UAu2Sn [I4/mmm], gap: HSE06 by Meep, on r2SCAN => mask's best-focus shift between two pitches 8.3 nm, contrast of the reticle's dense line/space pattern 94.5 %